First-principles data

[r²SCAN] corundum-type V₂O₃: energy of formation = -2.65 eV per atom [measured: formation enthalpy -1228 kJ/mol, or -2.545 eV/atom (298 K)]
[r²SCAN] La3Pt4In2Ge2 (P-3m1): energy of formation = -1.04 eV per atom